Simulation summary

Pr6Pd13Cd4 [Im-3m] was studied in r2SCAN, where its unscreened plasma energy of the conduction electrons equals 2.78 eV, its lowest plasmon energy equals 10.75 eV, its plasmonic FOM (−Re ε/Im ε) at 633 nm equals 0.05, its αs (opaque sample) equals 44 %, its visible transmittance T_vis at a film thickness of 10 nm equals 24 % and its average interband contribution to Im(ε) in the 800–2500 nm range equals 35.
ScZr2Ni4Ge2Si2 [Immm] was studied in r2SCAN, where its unscreened plasma energy of the conduction electrons equals 2.37 eV, its lowest principal unscreened plasma frequency equals 1.49 eV, its lowest plasmon energy equals 17.76 eV, its αs (opaque sample) equals 49 %, its visible transmittance T_vis at a film thickness of 10 nm equals 23 % and its hyperbolic spectral bandwidth Δ(ħω) equals 0.00 eV.